Simulation summary

Calculations on monoclinic C2ClFLa2P4 (Pm, #6) with N12 yield a volume of the unit cell of 211.7 Å³ and a number of formula units Z of 1.
Calculations on PbGe7 (P3m1) with DFT-PBE yield a volume of the unit cell (8 atoms) of 208.9 Å³ and a volume per atom of 26.11 Å³.
Calculations on monoclinic Bi4PbS7 (Cm, #8) with r2SCAN+rVV10 yield a volume of the unit cell of 620.9 Å³ and a number of atoms in the cell of 24.
Calculations on monoclinic Cr3Li2O7 (P21/m, #11) with PBE+U yield a volume of the unit cell of 257.0 Å³, a number of formula units Z of 2 and a volume per atom of 10.71 Å³.